First-principles data

Within r2SCAN, CuGaTiSe3 (space group Cmcm) (remark: has imaginary modes) is found to have a most imaginary phonon frequency of -105 cm-1.

K3Pb2Cl8 (space group P-1) was studied in r²SCAN+rVV10 (remark: has imaginary modes), where its most imaginary phonon frequency equals -18 cm-1.

Within r2SCAN, Ruddlesden–Popper TiSmNaO4 (space group P4/nmm) (remark: has imaginary modes) is found to have a most imaginary phonon frequency of -89 cm-1, a highest phonon frequency of 908 cm-1 and a highest longitudinal phonon frequency at gamma of 908 cm-1.

Within r²SCAN+rVV10, MnYBaSe4 (space group P-1) (remark: has imaginary modes) is found to have a most imaginary phonon frequency of -19 cm-1, a highest phonon frequency of 283 cm-1 and a highest longitudinal phonon frequency at gamma of 282 cm-1.

CuAgBa2S2F2 (space group P-4m2) was studied in r2SCAN (remark: has imaginary modes), where its most imaginary phonon frequency equals -60 cm-1, its highest phonon frequency equals 361 cm-1 and its highest longitudinal phonon frequency at gamma equals 361 cm-1.

BiLa3S6 (space group Cmc21) was studied in r²SCAN+rVV10 (remark: has imaginary modes), where its most imaginary phonon frequency equals -25 cm-1, its highest phonon frequency equals 328 cm-1 and its highest longitudinal phonon frequency at gamma equals 327 cm-1.

Within r²SCAN+rVV10, GaCsBr4 (space group Pnma) (remark: has imaginary modes) is found to have a most imaginary phonon frequency of -13 cm-1, a highest phonon frequency of 301 cm-1 and a highest longitudinal phonon frequency at gamma of 301 cm-1.

Within r²SCAN+rVV10, SrB2F8 (space group P-3m1) (remark: has imaginary modes) is found to have a most imaginary phonon frequency of -46 cm-1, a highest phonon frequency of 1251 cm-1 and a highest longitudinal phonon frequency at gamma of 1248 cm-1.

Within r2SCAN, WGaBiO6 (space group P-31c) (remark: has imaginary modes) is found to have a most imaginary phonon frequency of -79 cm-1 and a highest phonon frequency of 796 cm-1.

Within r2SCAN, RbCdCO3F (space group P-6m2) (remark: has imaginary modes) is found to have a most imaginary phonon frequency of -246 cm-1, a highest phonon frequency of 1543 cm-1 and a highest longitudinal phonon frequency at gamma of 1543 cm-1.

Sc2Ag3YS6 (space group C2/m) was studied in r2SCAN (remark: has imaginary modes), where its most imaginary phonon frequency equals -28 cm-1, its highest phonon frequency equals 382 cm-1 and its highest longitudinal phonon frequency at gamma equals 382 cm-1.